| compound | symmetry | method | energy above hull [meV/atom] | cohesive energy [eV/atom] | states at Fermi level [per eV per atom] | unenhanced Sommerfeld coefficient [mJ/(mol K²)] | density [g/cm³] | formation energy with spin-orbit coupling [eV/atom] |
|---|---|---|---|---|---|---|---|---|
| Bi3Pd12Zr | #123 | r2SCAN meta-GGA | 25 | 4.23 | 0.71 | 26.7 | 12.22 | -0.333 |